Computed values

r²SCAN run on orthorhombic Pt6Cu5Au (#71) finished: ħω_p (intraband, unscreened) = 5.69 eV, minimum principal-axis bare plasma energy ħω_p,min = 5.26 eV, quasi-static Q_LSPR (−ε_1/ε_2) at 633 nm = 0.70, solar absorptance of an opaque sample = 30 %, luminous transmittance of a 10 nm thick film = 27 %, energy width ΔE of the hyperbolic window = 0.00 eV
r2SCAN+rVV10 run on tetragonal Sr2Pd3Bi4 (#139) finished: ħω_p (intraband, unscreened) = 3.65 eV, minimum principal-axis bare plasma energy ħω_p,min = 1.07 eV, lowest plasmon energy ħω_pl = 11.68 eV, quasi-static Q_LSPR (−ε_1/ε_2) at 633 nm = 0.65, solar absorptance of an opaque sample = 41 %, luminous transmittance of a 10 nm thick film = 50 %
r²SCAN run on Y2AgGa2 (P4/mbm) finished: ħω_p (intraband, unscreened) = 3.63 eV, minimum principal-axis bare plasma energy ħω_p,min = 3.55 eV, lowest plasmon energy ħω_pl = 13.27 eV, quasi-static Q_LSPR (−ε_1/ε_2) at 633 nm = 0.28, solar absorptance of an opaque sample = 43 %, luminous transmittance of a 10 nm thick film = 37 %
r²SCAN run on orthorhombic Er2ReC2 (#62) finished: ħω_p (intraband, unscreened) = 2.67 eV, minimum principal-axis bare plasma energy ħω_p,min = 2.31 eV, lowest plasmon energy ħω_pl = 18.14 eV, solar absorptance of an opaque sample = 54 %, luminous transmittance of a 10 nm thick film = 32 %, energy width ΔE of the hyperbolic window = 0.00 eV
r²SCAN run on orthorhombic RuCuP (#31) finished: ħω_p (intraband, unscreened) = 3.96 eV, minimum principal-axis bare plasma energy ħω_p,min = 3.65 eV, lowest plasmon energy ħω_pl = 21.55 eV, solar absorptance of an opaque sample = 44 %, luminous transmittance of a 10 nm thick film = 26 %, energy width ΔE of the hyperbolic window = 0.00 eV
r²SCAN run on tetragonal TaNiIrGa (#119) finished: ħω_p (intraband, unscreened) = 1.53 eV, minimum principal-axis bare plasma energy ħω_p,min = 1.15 eV, lowest plasmon energy ħω_pl = 19.10 eV, solar absorptance of an opaque sample = 45 %, luminous transmittance of a 10 nm thick film = 15 %, energy width ΔE of the hyperbolic window = 0.00 eV
r²SCAN run on tetragonal Hf3Pd2Cu (#123) finished: ħω_p (intraband, unscreened) = 4.53 eV, minimum principal-axis bare plasma energy ħω_p,min = 3.75 eV, lowest plasmon energy ħω_pl = 12.23 eV, quasi-static Q_LSPR (−ε_1/ε_2) at 633 nm = 0.89, solar absorptance of an opaque sample = 35 %, luminous transmittance of a 10 nm thick film = 43 %
r²SCAN run on tetragonal V4CoRh4 (#139) finished: ħω_p (intraband, unscreened) = 3.16 eV, minimum principal-axis bare plasma energy ħω_p,min = 2.88 eV, lowest plasmon energy ħω_pl = 11.88 eV, solar absorptance of an opaque sample = 33 %, luminous transmittance of a 10 nm thick film = 8 %, energy width ΔE of the hyperbolic window = 0.00 eV